DFT results

compound, space group, functional, remark, result
Ga2AlN2P, "Imm2, orthorhombic", r2SCAN+D4, -, cell volume (12 atoms) 163.2 Å³
palladium lead fluoride (PdPbF6), "R-3m, rhombohedral", r²SCAN, -, cell volume (hexagonal axes) 321.2 Å³; number of atoms in the cell 24; volume per atom 13.38 Å³
Na2TlFeO4, P2/m, GGA-PBEsol, -, cell volume 96.58 Å³; number of atoms in the cell 8
Nb3ZrS5Te3, P3m1, r2SCAN+D3(BJ), -, cell volume (12 atoms) 272.6 Å³; volume per atom 22.72 Å³
cadmium mercury telluride (CdHg3Te4), "Amm2, orthorhombic", r2SCANh, -, cell volume 590.9 Å³; number of atoms in the cell 16
intermetallic Sc4PdZn3, "Im-3m, cubic", r²SCAN, -, cell volume 292.6 Å³; number of formula units Z 2
HfTiO4, P4/mmm, r²SCAN, -, cell volume 60.12 Å³; number of atoms in the cell 6
zincospiroffite (Zn2Te3O8), -, PET-OMat-S (machine-learned potential), -, cell volume 813.5 Å³; number of formula units Z 4
lithium lanthanum vanadium oxide (Li2LaV2O6), "P4/mmm, tetragonal", r²SCAN, -, cell volume 117.0 Å³; number of formula units Z 1
CdAc2O4, Fmmm, HSE, -, cell volume (28 atoms) 469.6 Å³
lanthanum iron germanide (LaFe2Ge2), "I4/mmm, tetragonal", GGA-PBEsol, -, cell volume (Z = 2) 167.0 Å³
C, R-3m, r2SCAN+rVV10, -, "cell volume (hexagonal axes, 12 atoms) 107.0 Å³"
barium platinum silicide (BaPtSi3), "I4mm, tetragonal", SevenNet-l3i5 (machine-learned potential), -, cell volume (Z = 2) 200.5 Å³; volume per atom 20.05 Å³
cubic Sc2O3, Ia-3, r²SCAN, -, cell volume 955.2 Å³; number of atoms in the cell 80
C8H10P2, "P21/c, monoclinic", r2SCAN+D3(BJ), doubtful: two programs disagree under rVV10, cell volume 440.2 Å³; number of atoms in the cell 40
AuCr2SbO4, "P3, trigonal", r2SCAN+U+rVV10, -, cell volume 974.2 Å³; number of formula units Z 9
SiSe2 (silicon diselenide), "C2/c, monoclinic", GGA-PBEsol, -, cell volume 1221 Å³; number of atoms in the cell 48; volume per atom 25.44 Å³
Al5PSb2As2, "Cm, monoclinic", PET-OMat-S (machine-learned potential), -, cell volume 508.1 Å³; number of formula units Z 2
intermetallic Mg2PtAg, "P4/mmm, tetragonal", r²SCAN, -, cell volume (4 atoms) 66.17 Å³; volume per atom 16.54 Å³
IrSe2 (iridium diselenide), "P42/mnm, tetragonal", PET-MAD-S 1.6 (machine-learned potential), -, cell volume (Z = 2) 122.8 Å³
CdP4, P21/c, r²SCAN, -, cell volume (Z = 2) 206.9 Å³
InGa3P3As, "Amm2, orthorhombic", r2SCAN+D3(BJ)-ATM, -, cell volume (16 atoms) 351.4 Å³
Sc6Zr2Ti, P42/mnm, r²SCAN, -, cell volume (18 atoms) 425.7 Å³
intermetallic Al5PtNi2, "I4/mmm, tetragonal", HISS, -, cell volume 210.0 Å³; number of atoms in the cell 16